the Cu2GeSe3(010)/Rb2ZnCl4(001) heterojunction was studied in r²SCAN+rVV10 with HSE06 band edges, where its valence offset (film less substrate) equals 3.10 eV and its conduction offset (film less substrate) equals -2.38 eV.

FeHgO (No. 12) (FM) was studied in vdW-DF-C09, where its density of states within about 0.2 eV of the Fermi level equals 0.591 states/eV per atom, its spin polarisation near the Fermi level equals -38.01 % and its largest spin moment on one atom equals 2.650 μB.